First-principles data

- HfZrVS6 (R3): PBEsol+DMFT electronic heat capacity coefficient γ 44.118 mJ/(mol K²)
- PdAu2Ta (Pmmn), lattice parameters set to TaPt2Pd values: PBEsol+DMFT electronic heat capacity coefficient γ 5.896 mJ/(mol K²)
- Co2Pt (Pnma), (100) surface, 7.7 Å film: PBEsol+DMFT electronic heat capacity coefficient γ 91.35 mJ/(mol K²)
- NiAlGe (F-43m): PBEsol+DMFT electronic heat capacity coefficient γ 2.406 mJ/(mol K²)